First-principles data

TiMnPt6 (P4/mmm)
functional: r²SCAN
C11: 344 GPa
C12: 188 GPa
C13: 191 GPa
C33: 343 GPa
C44: 126 GPa
C66: 122 GPa

TiMnNi2Ir2Al2 (P-4m2)
functional: r2SCAN + SOC
Ir orbital magnetic moment (spin quantization axis along [110]): 0.001 Bohr magnetons

hcp copper (P6_3/mmc)
functional: EAM (force field)
compression modulus: 133 GPa
expt.: Cu (fcc, Fm-3m): bulk modulus = 140 GPa

rhombohedral Fe8NbY3 (R3m)
functional: r²SCAN
remark: metallic, and in good metals electrons carry most of the heat
B/G ratio: 1.75
P-wave velocity VP: 5.32 km s⁻¹
shear wave velocity: 3.03 km s⁻¹
mean acoustic wave velocity: 3.37 km s⁻¹
Debye temperature (ΘD): 399 K
amorphous limit of the lattice thermal conductivity: 1.0 W/mK

orthorhombic MnO4V (Imma)
functional: r2SCAN+U+rVV10
maximum local magnetic moment: 3.27 Bohr magnetons
spontaneous magnetization: 0.00 T
E(lowest non-FM order) − E(FM): -37 meV per magnetic atom

NaY(NH2)4 (Cc)
functional: r2SCAN shifted to the HSE06 gap
principal refractive index at 589 nm (axis inclined 6° to c): 1.67
refractive index at 589 nm nearly parallel to a*: 1.71
n (E ∥ b, λ = 589 nm): 1.71

orthorhombic Nb4SiTe4 (Pbam), at 300 K
functional: r2SCAN+rVV10
remark: metallic, and in good metals electrons carry most of the heat; the lattice part leaves out scattering by electrons, so may be too high
intragranular κ_lat along the a axis (grain size 100 nm): 0.40 W/mK
lattice thermal conductivity along the b axis within a single 100 nm grain: 0.42 W/mK
lattice thermal conductivity along the c axis within a single 100 nm grain: 11 W/mK

Rb2CoBr4 (Pnma)
functional: HSE06
calculated minimum vertical gap between the valence and conduction bands: 4.19 eV

LiFe(SO4)2 (P21)
functional: r2SCAN+U shifted to the HSE06 gap
long-wavelength refractive index: 1.76
high-frequency dielectric constant: 3.10
RI at 589 nm: 1.81
double refraction at long wavelengths: 0.006
double refraction for 589 nm light: 0.011
Abbe number: 17

monoclinic Fe(BF4)2 (iron(II) tetrafluoroborate) (C2/m), (1 1 0)-oriented surface, F termination above F and B, from the bulk band edges
functional: r2SCAN+U+rVV10
surface IP: 7.94 eV

triclinic C26H46O4 (P-1)
functional: HSE06
calculated minimum vertical gap between the valence and conduction bands: 4.64 eV
calculated band gap with SOC: 4.55 eV

rhombohedral Ca2In2Zn15 (R-3m)
functional: r²SCAN
small-sphere absorption in water over the 400–700 nm range: 7.8 μm²/μm³
small-sphere absorption in water over the 700–1350 nm range: 3.0 μm²/μm³

AlB2(10-12) [P6/mmm]/MgGeAs2(101) [I-42d] interface
functional: r2SCAN+rVV10 with HSE06 band edges
remark: this method failed a lab check: a barrier's change between two metals on one substrate
electron Schottky barrier: 0.74 eV
hole Schottky barrier: 0.77 eV

orthorhombic Ga2PdSiSr (Imm2)
functional: r²SCAN
R(450 nm): 54 %
R(550 nm): 51 %
R(633 nm): 50 %
R(650 nm): 50 %

B2 LaMg (Pm-3m)
functional: r²SCAN
plasma frequency: 3.6 eV
rms electron speed at EF: 0.37 ×10⁶ m/s
Fermi-level density of states g(EF) summed over spin: 1.14 per eV per atom
λep: 0.62
λtr: 0.68
phonon energy at which the cumulative transport electron-phonon coupling reaches half its total: 8.4 meV

rhombohedral yttrium oxyfluoride (R-3m)
functional: r²SCAN
mass per unit volume: 5.23 g/cm^3
formation energy with respect to competing phases: -27 meV/atom
atomization energy per atom: 6.81 eV atom⁻¹
expt.: density = 5.23 g/cm³ (rhombohedral, powder, X-ray density, X-ray diffraction)